Calculated properties

wurtzite AlN [P63mc], O on N's site next to interstitial N / HSE06 hybrid DFT (remark: O_N–N_i(-2) has rearranged away from the named sites) / metastable transition level above valence band (-1/-2) 2.70 eV / metastable transition level below conduction band (-1/-2) 2.90 eV
bixbyite In2O3 [Ia-3], C on O's site next to Zr on In's site / PBE0 (remark: the host may rearrange around C_O–Zr_In(+5); C_O–Zr_In(+5) may not be converged) / metastable transition level above valence band (+5/+4) 2.36 eV
wurtzite ZnO [P63mc], S on O's site / PBE0 (remark: the host may rearrange around S_O(+2)) / metastable transition level above valence band (+2/+1) 0.58 eV
zinc-blende InP [F-43m], P vacancy / HSE06 hybrid DFT / metastable transition level above valence band (0/-1) 0.95 eV / metastable transition level below conduction band (0/-1) 0.40 eV
monoclinic ZrO2 [P21/c], interstitial O / HSE06 hybrid DFT / metastable transition level above valence band (-1/-2) 2.03 eV / metastable transition level below conduction band (-1/-2) 3.17 eV
C [Fd-3m], C interstitial paired with a substitutional Mg dopant (C_i–Mg_C) / r2SCAN meta-GGA (remark: Mg_C–C_i(0) has rearranged away from the named sites) / metastable transition level above valence band (0/-1) 2.46 eV
α-CaF2, interstitial H atom paired with a substitutional La impurity at the Ca site (H_i–La_Ca) / r2SCAN meta-GGA / metastable transition level above valence band (+1/0) 3.69 eV
HfZrO4 [Pc], Sr on Hf's site next to Sr on Hf's site, an ordered alloy / r2SCAN meta-GGA (remark: the host may rearrange around Sr_Hf–Sr_Hf(0)) / metastable transition level above valence band (0/-1) 0.69 eV